r2SCAN shifted to the HSE06 gap run on tetragonal Ce2Hf2O5Se2 (space group I4/mmm, #139) finished: theoretical absorption onset relative to the band gap = 0.00 eV, lowest photon energy with direct absorption coefficient α_dir ≥ 10 μm⁻¹ = 4.48 eV, α at 589 nm (direct transitions only) = 0.00 per μm, ideal PCE at 0.5 μm absorber thickness (direct transitions only) = 13.5 %
r2SCAN+U shifted to the HSE06 gap run on orthorhombic Mn2O8PbSn (space group Cmmm, #65) finished: theoretical absorption onset relative to the band gap = 0.72 eV, lowest photon energy with direct absorption coefficient α_dir ≥ 10 μm⁻¹ = 3.10 eV, α at 589 nm (direct transitions only) = 0.089 per μm, ideal PCE at 0.5 μm absorber thickness (direct transitions only) = 9.9 %
r2SCAN+U shifted to the HSE06 gap run on U2AmO6 (space group P2) finished: theoretical absorption onset relative to the band gap = 0.10 eV, lowest photon energy with direct absorption coefficient α_dir ≥ 10 μm⁻¹ = 1.37 eV, α at 589 nm (direct transitions only) = 17 per μm, ideal PCE at 0.5 μm absorber thickness (direct transitions only) = 29.6 %
r2SCAN+rVV10 shifted to the HSE06 gap run on rhombohedral Br2Zr (space group R3m, #160) finished: theoretical absorption onset relative to the band gap = 0.79 eV, lowest photon energy with direct absorption coefficient α_dir ≥ 10 μm⁻¹ = 1.94 eV, α at 589 nm (direct transitions only) = 43 per μm, ideal PCE at 0.5 μm absorber thickness (direct transitions only) = 12.4 %
r2SCAN shifted to the HSE06 gap run on triclinic CuO6Y3 (space group P-1, #2) finished: theoretical absorption onset relative to the band gap = 0.30 eV, lowest photon energy with direct absorption coefficient α_dir ≥ 10 μm⁻¹ = 2.87 eV, α at 589 nm (direct transitions only) = 0.00 per μm, ideal PCE at 0.5 μm absorber thickness (direct transitions only) = 9.9 %
r2SCAN+rVV10 shifted to the HSE06 gap run on monoclinic C16H20S2Si2 (space group P2_1/c, #14) finished: theoretical absorption onset relative to the band gap = 0.01 eV, lowest photon energy with direct absorption coefficient α_dir ≥ 10 μm⁻¹ = 3.00 eV, α at 589 nm (direct transitions only) = 0.00 per μm
r2SCAN+rVV10 shifted to the HSE06 gap run on orthorhombic PoRb (space group Pbam, #55) finished: theoretical absorption onset relative to the band gap = 0.49 eV, lowest photon energy with direct absorption coefficient α_dir ≥ 10 μm⁻¹ = 1.79 eV, ideal PCE at 0.5 μm absorber thickness (direct transitions only) = 19.4 %
r2SCAN shifted to the HSE06 gap run on monoclinic CaP7 (space group P2_1/c, #14) finished: theoretical absorption onset relative to the band gap = 0.36 eV, lowest photon energy with direct absorption coefficient α_dir ≥ 10 μm⁻¹ = 2.40 eV, α at 589 nm (direct transitions only) = 4.2 per μm, ideal PCE at 0.5 μm absorber thickness (direct transitions only) = 18.6 %
r2SCAN shifted to the HSE06 gap run on monoclinic CrHfLiSe4 (space group P2/m, #10) finished: theoretical absorption onset relative to the band gap = 0.17 eV, lowest photon energy with direct absorption coefficient α_dir ≥ 10 μm⁻¹ = 2.02 eV, α at 589 nm (direct transitions only) = 28 per μm, ideal PCE at 0.5 μm absorber thickness (direct transitions only) = 27.1 %
r2SCAN shifted to the HSE06 gap run on trigonal Mg3O11Ta6 (space group P-3m1, #164) finished: theoretical absorption onset relative to the band gap = 0.37 eV, lowest photon energy with direct absorption coefficient α_dir ≥ 10 μm⁻¹ = 2.75 eV, α at 589 nm (direct transitions only) = 2.4 per μm, ideal PCE at 0.5 μm absorber thickness (direct transitions only) = 18.7 %
r2SCAN+rVV10 shifted to the HSE06 gap run on orthorhombic HgRbTe3Tm (space group Cmcm, #63) (remark: 4f levels left out) finished: theoretical absorption onset relative to the band gap = 0.17 eV, lowest photon energy with direct absorption coefficient α_dir ≥ 10 μm⁻¹ = 2.94 eV, α at 589 nm (direct transitions only) = 2.8 per μm, ideal PCE at 0.5 μm absorber thickness (direct transitions only) = 25.3 %
r2SCAN+rVV10 shifted to the HSE06 gap run on orthorhombic MoPdRb2S4 (space group Fddd, #70) finished: theoretical absorption onset relative to the band gap = 0.27 eV, lowest photon energy with direct absorption coefficient α_dir ≥ 10 μm⁻¹ = 1.70 eV, α at 589 nm (direct transitions only) = 18 per μm, ideal PCE at 0.5 μm absorber thickness (direct transitions only) = 24.0 %
r2SCAN+rVV10 shifted to the HSE06 gap run on AgCm2Cl8 (space group C2/m) finished: theoretical absorption onset relative to the band gap = 0.40 eV, lowest photon energy with direct absorption coefficient α_dir ≥ 10 μm⁻¹ = 1.78 eV, α at 589 nm (direct transitions only) = 18 per μm, ideal PCE at 0.5 μm absorber thickness (direct transitions only) = 20.8 %
r2SCAN shifted to the HSE06 gap with spin–orbit coupling run on Zr2Ni2AlBi (space group I-42d) finished: theoretical absorption onset relative to the band gap = 0.13 eV, lowest photon energy with direct absorption coefficient α_dir ≥ 10 μm⁻¹ = 1.25 eV, α at 589 nm (direct transitions only) = 46 per μm, ideal PCE at 0.5 μm absorber thickness (direct transitions only) = 20.1 %
r2SCAN+rVV10 shifted to the HSE06 gap run on LiTlNpSe3 (space group Cmcm) finished: theoretical absorption onset relative to the band gap = 0.59 eV, lowest photon energy with direct absorption coefficient α_dir ≥ 10 μm⁻¹ = 2.65 eV, α at 589 nm (direct transitions only) = 1.3 per μm, ideal PCE at 0.5 μm absorber thickness (direct transitions only) = 14.2 %
r2SCAN+rVV10 shifted to the HSE06 gap run on Li3Pb2USe6 (space group C2/m) finished: theoretical absorption onset relative to the band gap = 0.22 eV, lowest photon energy with direct absorption coefficient α_dir ≥ 10 μm⁻¹ = 2.39 eV, α at 589 nm (direct transitions only) = 3.8 per μm, ideal PCE at 0.5 μm absorber thickness (direct transitions only) = 24.1 %